Compound  Space group  Method  Result
tetragonal LaRh$_{2}$Al$_{9}$  No. 141  r2SCAN meta-GGA  cell volume V 801.6 Å³; number of formula units Z 4
3C-carborundum  -  PBE+D3  cell volume V 83.64 Å³; number of formula units Z 4
AsCs2CuI6  Fm-3m  SevenNet-0 (machine-learned potential)  cell volume V (Z = 4) 1563 Å³
orthorhombic Na$_{2}$MgBrClI$_{2}$  No. 71  PET-MAD-S 1.6+D3(BJ) (machine-learned potential)  cell volume V 417.1 Å³; number of formula units Z 2; volume per atom 29.79 Å³